Calculated properties

crystal & symmetry & method & K$_0$ [GPa] \\
\hline
orthorhombic Mn$_3$Ir & No. 59 & DFT (r2SCAN) & 135 \\
tetragonal Al$_2$CS & No. 115 & PET-OMat-S (machine-learned potential) & 112 \\
monoclinic Au$_4$In & No. 12 & DFT (r2SCAN) & 133 \\
orthorhombic Ti$_5$Ga$_3$ & No. 65 & PET-MAD-S 1.6 (machine-learned potential) & 106 \\